DFT-r2SCAN gives Li3Sn2Cl7 (Cmc21) a calculated least direct gap of 3.53 eV and a calculated band gap with spin-orbit coupling of 3.45 eV. r2SCAN+rVV10 shifted to the HSE06 gap gives FrRbVS3 (C2/m) a refractive index at long wavelengths of 2.10, an electronic permittivity of 4.41, a refractive index at 589 nm of 2.28, a birefringence at long wavelengths of 0.293, a birefringence at 589 nm of 0.483 and an onset of direct absorption at 1 per μm of 2.16 eV. r2SCAN+rVV10 gives CsBr2F (P4/mmm) (remark: has imaginary modes; without LO-TO splitting) a highest zone-center phonon of 280 cm⁻¹. r2SCAN+rVV10 predicts that K2MoO2S2 (C2/c) (at 300 K) has a lattice thermal conductivity within one 100 nm grain (a) of 0.95 W/(m K), a lattice thermal conductivity within one 100 nm grain (b) of 0.89 W/(m K) and a lattice thermal conductivity within one 100 nm grain (c) of 0.92 W/(m K). DFT-r2SCAN predicts that the RhCu2Al3(101) surface (P4/mmm) (11.4 Å film) has a mean distance to the nearest neighbour of 2.512 Å, a distance between the film's outermost nuclei of 10.24 Å and a shortest distance between two atoms of 2.444 Å. HSE06 + spin-orbit coupling gives electrons in Ga2Te5 (Cmc21) a Seebeck coefficient at 900 K (doping 1e+18 per cm³) of -609 μV/K, a Seebeck coefficient at 900 K (doping 1e+19 per cm³) of -447 μV/K, a Seebeck coefficient at 900 K (doping 1e+20 per cm³) of -250 μV/K and a Seebeck coefficient at 900 K (doping 1e+21 per cm³) of -69 μV/K. DFT-r2SCAN gives Y2RhCu3Ge4 (P-4m2) a volume of 17 Å³ per atom. DFT-r2SCAN predicts that RhAsP (P21) has a mean Bader basin volume (Rh) of 15.4 Å³, a mean Bader basin volume (As) of 17.4 Å³ and a mean Bader basin volume (P) of 16.0 Å³. DFT-HSE06 gives WGaS4 (C2/m) (remark: doubtful: differences from other cells or methods may come from unequal k-meshes, smearings or other settings) a highest zone-centre vibration of the computed cell of 473.7 cm⁻¹. Boltzmann equation in PET-MAD, on a structure that the potential relaxed and DFT didn't predicts that Ag3VO4 (C2/c) (temperature: 300) has a mean width of the phonons, as a share of their frequency, at 300 K by the Boltzmann equation in a learned potential of 15.45 %. DFT-r2SCAN predicts that Ca2Rh4GaSn3 (P-4m2) has a states at the Fermi level of 0.47 per eV per atom. DFT-r2SCAN predicts that Y2Ni3RuGa4 (P-4m2) has a mean Bader basin volume (Y) of 15.3 Å³, a mean Bader basin volume (Ni) of 16.3 Å³, a mean Bader basin volume (Ru) of 20.1 Å³ and a mean Bader basin volume (Ga) of 16.1 Å³.